With r2SCAN+rVV10 with HSE06 band edges, we obtain for a Vac_Mg center in alpha-magnesium bismuthide (space group No. 164) (site at 0 0 0, multiplicity 1, Wyckoff letter a) a (0/-1) defect level above the top of the valence band of 0.00 eV, a (0/-1) defect level below the bottom of the conduction band of 0.24 eV, a (-1/-2) defect level above the top of the valence band of 0.01 eV and a (-1/-2) defect level below the bottom of the conduction band of 0.23 eV.